Simulation summary

When the (100) surface of double perovskite Ba2YBiO6 in Fm-3m is calculated with r2SCAN+rVV10 (remark: from the mean of two faces 0.6 eV apart; the crystal distorts in a learned potential), the surface semilocal electron affinity is 2.15 eV and the surface semilocal ionisation energy is 5.02 eV.